Ca2MgIr3Ge4 in P-4m2, no. 115 / r²SCAN / energy above hull: 94 meV/atom / cohesive energy: 4.87 eV/atom / states at Fermi level: 0.53 per eV per atom / unenhanced Sommerfeld coefficient: 12.4 mJ/(mol K²) / density: 8.66 g/cm³ / formation energy with spin-orbit coupling: -0.583 eV/atom
LaPd2B2C in I4/mmm, no. 139 / r²SCAN / energy above hull: 29 meV/atom / cohesive energy: 5.93 eV/atom / states at Fermi level: 0.32 per eV per atom / unenhanced Sommerfeld coefficient: 4.56 mJ/(mol K²) / density: 7.93 g/cm³